Calculated properties

Crystal; Space group; Functional; Energy above hull [meV/atom]; Cohesive energy [eV/atom]; States at Fermi level [per eV per atom]; Unenhanced Sommerfeld coefficient [mJ/(mol K²)]; Density [g/cm³]; Formation energy with spin-orbit coupling [eV/atom]
Pt5IrNi2; Pbam; DFT (r2SCAN); 51; 5.65; 1.10; 20.72; 18.87; -0.039